First-principles data

PtSi2O6 (No. 2) by r2SCAN -> net magnetic moment 0.00 μB/formula unit